Simulation summary

1. ZnRu5Zr6 [Immm, no. 71]: DFT (r2SCAN) computed band gap 0.00 eV
2. Mn2Rh3Zn [Cmmm]: DFT (r2SCAN) computed band gap 0.00 eV
3. OsRbBr6 [R-3m, no. 166], at a pressure of 1 GPa: DFT (LDA) computed band gap 0.00 eV
4. Ga2AlAs3 [P3m1], on the lattice of Ga2AlP3: DFT-PBEsol computed band gap 1.07 eV
5. Au3SiBi [Pmn21, no. 31]: DFT (r2SCAN) computed band gap 0.00 eV
6. Cs2In2Te6O16 [P-1, no. 2], geometry: r2SCAN: hybrid DFT (HSE06) computed band gap 4.34 eV
7. GaPOSe3 [P1, no. 1]: hybrid DFT (HSE06) computed band gap 3.03 eV
8. SnBaSiS4 [P21/m, no. 11]: r2SCAN+rVV10 computed band gap 2.07 eV
9. AgLiC2 [P-6m2, no. 187], +1.5% (0001) biaxial strain: DFT-PBEsol computed band gap 1.23 eV
10. Be2RbF5 [C2, no. 5], [001]–[010] shear strain: +4.5%: HISS computed band gap 10.50 eV
11. ordered In0.8Ga0.2P [I-4m2, no. 119], (100) surface, 4.1 Å thick layer: DFT-PBEsol computed band gap 1.41 eV; vs measured: bulk In0.8Ga0.2P (alloy, F-43m): band gap = 1.54 eV (single crystal, 300 K, direct, absorption)
12. CrCa2H6 [Fm-3m, no. 225]: DFT (r2SCAN) computed band gap 0.00 eV
13. BeCd6S3Te4 [R3m, no. 160]: hybrid DFT (HSE06) computed band gap 0.97 eV
14. Ca2PF [Pmmn, no. 59], +3% (001) biaxial strain, out-of-plane dimension fixed: rVV10 computed band gap 1.17 eV
15. Zn3Fe2Ce [P6/mmm, no. 191]: r2SCAN+SOC (remark: doubtful) computed band gap 0.00 eV
16. K2MnHfSe4 [P2/m]: hybrid DFT (HSE06) computed band gap 1.36 eV